Computed values

[r2SCAN] AgBiCr4O14 (space group I4): powder SHG coefficient = 5.39 pm/V, maximum second-order NLO coefficient d for co-polarized fundamental and SH waves = 10.2 pm/V, Miller δ = 0.095 pm/V
[r2SCAN] Ba3(BO3)(PO4) (space group P63mc): powder SHG coefficient = 0.63 pm/V, maximum second-order NLO coefficient d for co-polarized fundamental and SH waves = 0.75 pm/V, Miller δ = 0.079 pm/V
[r2SCAN] CaAs2S4 (space group P1): powder SHG coefficient = 71.0 pm/V, maximum second-order NLO coefficient d for co-polarized fundamental and SH waves = 158 pm/V, Miller δ = 0.291 pm/V
[r2SCAN] orthorhombic AgPtPS₂ (space group Cmc2₁, #36): powder SHG coefficient = 93.0 pm/V, maximum second-order NLO coefficient d for co-polarized fundamental and SH waves = 161 pm/V, Miller δ = 0.042 pm/V
[r2SCAN] rhombohedral Mg₄TeSe₃ (space group R3m, #160): powder SHG coefficient = 4.04 pm/V, maximum second-order NLO coefficient d for co-polarized fundamental and SH waves = 5.55 pm/V, Miller δ = 0.096 pm/V
[r2SCAN] tetragonal Zn₂SiS₄ (space group I4̄2m, #121): powder SHG coefficient = 9.82 pm/V, maximum second-order NLO coefficient d for co-polarized fundamental and SH waves = 13.4 pm/V, Miller δ = 0.140 pm/V
[r2SCAN] monoclinic InVO₂(SeO₃)₂ (space group Pm, #6): powder SHG coefficient = 8.33 pm/V, maximum second-order NLO coefficient d for co-polarized fundamental and SH waves = 13.0 pm/V, Miller δ = 0.286 pm/V
[r2SCAN] triclinic SrAg₂SnSeS₃ (space group P1, #1): powder SHG coefficient = 6.63 pm/V, maximum second-order NLO coefficient d for co-polarized fundamental and SH waves = 11.7 pm/V, Miller δ = 0.036 pm/V
[r2SCAN] tetragonal Al₂SbAs (space group P4̄m2, #115): powder SHG coefficient = 33.6 pm/V, maximum second-order NLO coefficient d for co-polarized fundamental and SH waves = 45.9 pm/V, Miller δ = 0.058 pm/V
[r2SCAN] In4Sn3O12 (space group P1): powder SHG coefficient = 0.96 pm/V, maximum second-order NLO coefficient d for co-polarized fundamental and SH waves = 2.20 pm/V, Miller δ = 0.024 pm/V
[r2SCAN] orthorhombic ZnBeTe₂ (space group Pmn2₁, #31): powder SHG coefficient = 14.3 pm/V, maximum second-order NLO coefficient d for co-polarized fundamental and SH waves = 32.6 pm/V, Miller δ = 0.058 pm/V
[r2SCAN] LaGa3(BO3)4 (space group R32): powder SHG coefficient = 1.28 pm/V, maximum second-order NLO coefficient d for co-polarized fundamental and SH waves = 1.85 pm/V, Miller δ = 0.093 pm/V
[r2SCAN] SrB5O7F3 (space group Cmc21): powder SHG coefficient = 0.73 pm/V, maximum second-order NLO coefficient d for co-polarized fundamental and SH waves = 1.09 pm/V, Miller δ = 0.321 pm/V
[r2SCAN+rVV10] tetragonal BaGa₂Se₄ (space group I422, #97): powder SHG coefficient = 0.00 pm/V, maximum second-order NLO coefficient d for co-polarized fundamental and SH waves = 0.00 pm/V
[r2SCAN] rhombohedral Cu₃TaTe₃S (space group R3m, #160): powder SHG coefficient = 22.7 pm/V, maximum second-order NLO coefficient d for co-polarized fundamental and SH waves = 32.9 pm/V, Miller δ = 0.062 pm/V
[r2SCAN] In3Ta3O6(BO3)2 (space group P-62m): powder SHG coefficient = 0.71 pm/V, maximum second-order NLO coefficient d for co-polarized fundamental and SH waves = 1.03 pm/V, Miller δ = 0.009 pm/V
[r2SCAN] tetragonal Ag₂MgSiTe₄ (space group I4̄2m, #121): powder SHG coefficient = 67.3 pm/V, maximum second-order NLO coefficient d for co-polarized fundamental and SH waves = 91.9 pm/V, Miller δ = 0.197 pm/V
[r2SCAN] tetragonal Na₅Y₄Si₄O₁₆F (space group I4̄, #82): powder SHG coefficient = 0.11 pm/V, maximum second-order NLO coefficient d for co-polarized fundamental and SH waves = 0.15 pm/V, Miller δ = 0.015 pm/V
[r2SCAN] hexagonal InGaS₃ (space group P6₁, #169): powder SHG coefficient = 4.96 pm/V, maximum second-order NLO coefficient d for co-polarized fundamental and SH waves = 10.6 pm/V, Miller δ = 0.057 pm/V
[r2SCAN] tetragonal InGeNbO₆ (space group P4₂nm, #102): powder SHG coefficient = 3.40 pm/V, maximum second-order NLO coefficient d for co-polarized fundamental and SH waves = 8.31 pm/V, Miller δ = 0.060 pm/V
[r2SCAN] BaSrY4O8 (space group Pmc21): powder SHG coefficient = 0.07 pm/V, maximum second-order NLO coefficient d for co-polarized fundamental and SH waves = 0.16 pm/V, Miller δ = 0.003 pm/V
[r2SCAN] Ba3Nb6Si4O26 (space group P-62m): powder SHG coefficient = 0.99 pm/V, maximum second-order NLO coefficient d for co-polarized fundamental and SH waves = 1.43 pm/V, Miller δ = 0.029 pm/V
[r2SCAN] cubic In₇GeIrO₈ (space group F4̄3m, #216): powder SHG coefficient = 40.7 pm/V, maximum second-order NLO coefficient d for co-polarized fundamental and SH waves = 55.6 pm/V, optical refractive index = 2.621, Miller δ = 0.201 pm/V
[r2SCAN] trigonal MgZn₄S₅ (space group P3m1, #156): powder SHG coefficient = 3.74 pm/V, maximum second-order NLO coefficient d for co-polarized fundamental and SH waves = 6.66 pm/V, Miller δ = 0.057 pm/V
[r2SCAN] monoclinic MgCdTeSe (space group Cc, #9): powder SHG coefficient = 16.7 pm/V, maximum second-order NLO coefficient d for co-polarized fundamental and SH waves = 23.2 pm/V, Miller δ = 0.166 pm/V